Calculated properties

3R-copper indium oxide by GGA-PBE (remark: the highest of several in any direction) → LO phonon at Γ 665 cm⁻¹